K2Co(HPO3)2·2H2O (C2/m, #12)
functional: DFT-r2SCAN
splitting of the conduction edge between the spins: 0.00 eV